Computed values

* Co₄RhIr₃ [#160]: DFT-PBEsol unit cell volume (hexagonal axes, 24 atoms) 299.0 Å³
* TiZrSe₄ [#115]: DFT-PBE volume of the unit cell 137.8 Å³, number of atoms in the cell 6